Simulation summary

When Ta0.64Mg0.36O1.96 glass is calculated with r2SCAN+rVV10 (remark: a learned potential made the glass; this method failed its lab check; its conductivities tend to be low), the harmonic (Allen-Feldman) thermal conductivity at 100 K is 0.379 W/m-K, the harmonic (Allen-Feldman) thermal conductivity at 150 K is 0.530 W/m-K, the harmonic (Allen-Feldman) thermal conductivity at 200 K is 0.639 W/m-K, the harmonic (Allen-Feldman) thermal conductivity at 250 K is 0.718 W/m-K, the harmonic (Allen-Feldman) thermal conductivity at 400 K is 0.849 W/m-K and the harmonic (Allen-Feldman) thermal conductivity at 500 K is 0.892 W/m-K.